Calculated properties

* hohmannite (Fe2O(SO4)2·8H2O): r2SCAN+U+rVV10 hole mass (at 26° from the normal to the bc plane) 20 m_e, hole mass (at 19° from [1−1−1]) 25 m_e
* Au2Ta (No. 65), on the lattice of TaRh2: r2SCAN meta-GGA density of states within about 0.2 eV of the Fermi level 0.783 states/eV per atom
* RbKCdO2 (I4mm): WC calculated band gap 1.67 eV
* B2 CuPd (No. 221), -1% biaxial strain in the (111) plane: PET-OMAD-S (machine-learned potential) lowest optical phonon at the zone centre (negative if imaginary) 215.4 cm⁻¹